| crystal | space group | measured | functional | remark | formation energy [eV per atom] |
|---|---|---|---|---|---|
| Pd4Se | P-421c | - | PET-MAD-S 1.6 (machine-learned potential) | - | -0.2 |
| KCoCrF6 | I-4m2 | - | r²SCAN | - | -2.8 |
| Li2PdCl5 | C2/m | - | r2SCAN+rVV10 | - | -1.4 |
| NaInTe2 | R-3m | - | r2SCAN+rVV10 | - | -0.7 |
| Ca2SmMg4Ge4 | Immm | - | r²SCAN | - | -0.6 |
| WOs | P4/mmm | - | r²SCAN | - | 0.1 |
| Heusler Pd2MnSn | - | - | GGA-PBE | - | -0.4 |
| scheelite-type BaWO4 | I41/a | formation enthalpy -407 kcal/mol (298 K) | GGA-PBEsol | - | -2.7 |
| BN | P63/mmc | formation enthalpy -60.7 kcal/mol, or -1.32 eV/atom (hexagonal, 298 K, combustion calorimetry) | r2SCAN+rVV10 | - | -1.4 |
| LiB2N2 | C2/m | - | r²SCAN | - | -1.1 |
| Li2C6I | R3m | - | r2SCANh | - | -0.3 |
| LuBr3 | P63/mmc | - | HSE06+D3 | - | -1.9 |
| RbFe2F7 | P4/mbm | - | r2SCAN+U | - | -2.8 |
| Ti2Ni2GeSi | Pmc21 | - | r²SCAN | - | -0.8 |
| VWSi | F-43m | - | GGA-PBEsol | - | 0.6 |
| Pb2P2S6 | P21/c | - | r2SCAN+rVV10 | - | -0.6 |
| Tl2SrCl4 | P4/mmm | - | r²SCAN | - | -1.9 |
| Zn2FeOCl5 | Pmm2 | - | r2SCAN+U+rVV10 | - | -1.3 |
| CoAcO3 | Pm-3m | - | r²SCAN | - | -2.5 |
| BaSiN2 | I-42d | - | r²SCAN | - | -1.3 |
| ThSb2O2(BO3)2 | R-3m | - | r2SCAN+rVV10 | - | -2.4 |
| YReB4 | Cmmm | - | r²SCAN | - | -0.6 |
| Au3In3P4 | R3m | - | r2SCAN+rVV10 | - | 0.0 |
| LaNbSe4 | P-4m2 | - | MACE-MPA-0 (machine-learned potential) | doubtful | -1.0 |